Computed values

Ga3Al2P3S3 in Pmm2, Al monovacancy by r²SCAN with HSE06 band edges => zero-phonon energy for hole capture at a centre of charge -2 1.61 eV, relaxation energy E_rel (hole capture, initial charge -2) 1.09 eV, mean phonon energy ħω for hole capture at q = -2 10 meV, Huang–Rhys factor S (lower bound, hole capture, q = -2) 112.5, classical barrier ΔEb for non-radiative hole capture in the -2 charge state 0.06 eV
MgGeTeO6 in P-31c, F substituting for O by r²SCAN with HSE06 band edges => zero-phonon energy for hole capture at a centre of charge 0 3.73 eV, relaxation energy E_rel (hole capture, initial charge 0) 1.61 eV, mean phonon energy ħω for hole capture at q = 0 60 meV, Huang–Rhys factor S (lower bound, hole capture, q = 0) 26.8, classical barrier ΔEb for non-radiative hole capture in the 0 charge state 0.70 eV, emission maximum assuming radiative hole capture by a center of charge 0 2.12 eV
NaPrO2 in I41/amd, Na on Pr's site by r²SCAN with HSE06 band edges (remark: further charges may be stable) => no-phonon line energy for electron trapping by the defect in charge state -1 3.27 eV, relaxation energy for electron capture in charge state -1 0.94 eV, mean energy of the phonons coupled to electron capture by a center of charge -1 44 meV, HR factor S, lower limit (e⁻ capture, charge state -1) 21.5, classical ΔEb for nonradiative electron capture at charge -1 1.45 eV, Eem (radiative e⁻ capture, initial charge -1) 2.33 eV
Sr3O(CO4) in I4/mcm, Sr monovacancy, 8h site at (0.18, 0.68, 0) by r²SCAN with HSE06 band edges (remark: further charges may be stable) => no-phonon line energy for electron trapping by the defect in charge state -1 5.32 eV, relaxation energy for electron capture in charge state -1 0.96 eV, mean energy of the phonons coupled to electron capture by a center of charge -1 50 meV, HR factor S, lower limit (e⁻ capture, charge state -1) 19.0, classical ΔEb for nonradiative electron capture at charge -1 4.99 eV, Eem (radiative e⁻ capture, initial charge -1) 4.37 eV
Bi3(TeO6)(BO3) in P6_3, native O interstitial by r²SCAN with HSE06 band edges => no-phonon line energy for electron trapping by the defect in charge state 0 2.14 eV, relaxation energy for electron capture in charge state 0 2.46 eV
MgInAlTe4 in I-4, Sc substituting for Mg by r²SCAN+rVV10 with HSE06 band edges => zero-phonon energy for hole capture at a centre of charge 0 1.67 eV, relaxation energy E_rel (hole capture, initial charge 0) 0.13 eV, emission maximum assuming radiative hole capture by a center of charge 0 1.54 eV, emission linewidth at 300 K for hole capture by the 0 charge state 0.20 eV
Al2SiO5 in Pnnm, Si vacancy by r²SCAN with HSE06 band edges (remark: further charges may be stable) => zero-phonon energy for hole capture at a centre of charge -2 3.50 eV, relaxation energy E_rel (hole capture, initial charge -2) 0.95 eV, mean phonon energy ħω for hole capture at q = -2 80 meV, Huang–Rhys factor S (lower bound, hole capture, q = -2) 11.8, classical barrier ΔEb for non-radiative hole capture in the -2 charge state 1.73 eV, emission maximum assuming radiative hole capture by a center of charge -2 2.56 eV
beta-NaFeO2-type CdGeN2, N monovacancy, crystallographic site 4a located at 0.11, 0.16, 0.42 by r²SCAN with HSE06 band edges (remark: further charges may be stable) => no-phonon line energy for electron trapping by the defect in charge state +3 1.65 eV, relaxation energy for electron capture in charge state +3 0.79 eV, mean energy of the phonons coupled to electron capture by a center of charge +3 31 meV, HR factor S, lower limit (e⁻ capture, charge state +3) 25.9, classical ΔEb for nonradiative electron capture at charge +3 0.23 eV, Eem (radiative e⁻ capture, initial charge +3) 0.86 eV
fergusonite LuTaO4 in C2/c, Cl substituting for O, site (0.16, 0.29, 0.66), multiplicity 8, Wyckoff letter f by r²SCAN with HSE06 band edges (remark: further charges may be stable) => zero-phonon energy for hole capture at a centre of charge 0 4.23 eV, relaxation energy E_rel (hole capture, initial charge 0) 1.05 eV, mean phonon energy ħω for hole capture at q = 0 64 meV, Huang–Rhys factor S (lower bound, hole capture, q = 0) 16.4, classical barrier ΔEb for non-radiative hole capture in the 0 charge state 2.41 eV, emission maximum assuming radiative hole capture by a center of charge 0 3.18 eV
BaZn(BO3)F in P-6, B monovacancy by r²SCAN with HSE06 band edges (remark: further charges may be stable) => zero-phonon energy for hole capture at a centre of charge 0 2.76 eV, relaxation energy E_rel (hole capture, initial charge 0) 2.40 eV, mean phonon energy ħω for hole capture at q = 0 30 meV, Huang–Rhys factor S (lower bound, hole capture, q = 0) 80.5, classical barrier ΔEb for non-radiative hole capture in the 0 charge state 0.01 eV
Y2Mo4O15 in P2_1/c, Mo antisite on the Y site by r²SCAN with HSE06 band edges (remark: further charges may be stable) => no-phonon line energy for electron trapping by the defect in charge state +2 2.49 eV, relaxation energy for electron capture in charge state +2 0.67 eV, mean energy of the phonons coupled to electron capture by a center of charge +2 90 meV, HR factor S, lower limit (e⁻ capture, charge state +2) 7.4, classical ΔEb for nonradiative electron capture at charge +2 1.25 eV, Eem (radiative e⁻ capture, initial charge +2) 1.83 eV
MgNH in P6/m, Mn substituting for Mg, crystallographic position 6j, x/a = 0.07, y/b = 0.43, z/c = 0 by r²SCAN with HSE06 band edges => no-phonon line energy for electron trapping by the defect in charge state +1 2.03 eV, relaxation energy for electron capture in charge state +1 1.09 eV, mean energy of the phonons coupled to electron capture by a center of charge +1 65 meV, HR factor S, lower limit (e⁻ capture, charge state +1) 16.8, Eem (radiative e⁻ capture, initial charge +1) 0.93 eV